Within TASK, substitutional Ga on the Sn site (Ga_Sn) in Ca₂SnO₄ (dicalcium stannate) (space group #74) (1 in every 4 substituted) (remark: doubtful: the moment doesn't fit the electron count, so bands are partly filled on this k-mesh) is found to have a calculated largest gap near EF of 4.120 eV and a calculated occupied-unoccupied gap of 0.000 eV. When undoped Ca2SnO4 (Pbam) is measured, the band gap is 5.05 eV.